Calculated properties

| Formula | Symmetry | Case | Theory | Remark | Result |
|---|---|---|---|---|---|
| GdNaTe2 | No. 166 | - | r2SCAN+rVV10 | - | Vzz at the Na nucleus -0.038 ×10²¹ V/m²; sodium electric field gradient (EFG) asymmetry parameter 0.02; size of the Na NMR quadrupolar coupling CQ 0.095 MHz; highest zero-field quadrupole resonance frequency of the Na nuclei 0.047 MHz; Vzz at the Gd nucleus 0.071 ×10²¹ V/m²; gadolinium electric field gradient (EFG) asymmetry parameter 0.73 |
| C10H13NO6 | No. 1 | - | r2SCAN+rVV10 | - | average Bader charge of C 0.47 e; average Bader charge of H 0.30 e; average Bader charge of O -1.23 e; average Bader charge of N -1.20 e |
| CdSr2As2(130) surface | No. 36 | top layer Sr, then Cd, from the bulk band edges | HSE06 | - | surface electron affinity (EA) 2.08 eV |
| InLaBaSe4 | No. 11 | - | HSE06 | - | calculated bandgap energy 1.94 eV |
| C6H7NO2S | No. 7 | F incorporated on the O sublattice, site 2a: 0.65 0.28 0.61 | r2SCAN+rVV10 with HSE06 band edges | - | E(+/-) - E_VBM 2.02 eV; E_CBM - E(+/-) 2.90 eV |
| Cu3Sr4Si | No. 25 | - | r2SCAN | - | C11 84.2 GPa; C12 14.8 GPa; C13 19.1 GPa; C22 59.9 GPa; C23 26.8 GPa; C33 35.5 GPa |
| C6H4F3N | P212121 | - | r2SCAN+rVV10 | - | formation enthalpy -0.49 eV/atom |
| VIn2NaCl6 | No. 58 | - | r2SCAN+U+rVV10 | - | mean atomic volume 25.5 A^3/atom |
| Co2Sn3 | P-3m1 | - | LDA | - | lowest Γ-point phonon frequency excluding acoustic modes (imaginary reported as negative) 102.0 cm⁻¹ |
| La2GaAlO6 | C2/m | - | r2SCAN | - | first-order pressure coefficient of the electronic gap 1.3 meV/GPa; calculated slope of Eg versus the natural logarithm of volume -0.25 eV; calculated volume deformation potential of the minimum direct band gap 0.15 eV; bulk modulus 194 GPa |
| Hf5MoIn2 | I4/mmm | - | r2SCAN | - | average Bader charge of Hf 0.68 e; average Bader charge of Mo -1.37 e; average Bader charge of In -1.01 e |
| Sc2BaSi3O10 | No. 11 | F incorporated on the O sublattice, Wyckoff position 4f (0.15, 0.61, 0.49) | HSE06 | further charges may be stable | E(+/-) - E_VBM 5.15 eV; E_CBM - E(+/-) 1.69 eV |
| AuCl | I41/amd | -1.5% biaxial strain in the (001) plane | r2SCAN | - | energy relative to the unstrained structure 1.136 meV per atom; average in-plane stress (σxx + σyy)/2 (tensile > 0) -0.381 GPa |
| AlCuCoRu | No. 99 | - | HSE06 | doubtful: it includes the strain energy of another functional's geometry | formation enthalpy -0.13 eV/atom |
| MgCuAgSiTe4 | No. 82 | fixed AgCuCdSiTe4 cell | PBEsol | - | lowest Γ-point phonon frequency excluding acoustic modes (imaginary reported as negative) 36.00 cm⁻¹ |
| PuSrKBr6 | No. 163 | - | HSE06 | - | calculated bandgap energy 3.53 eV |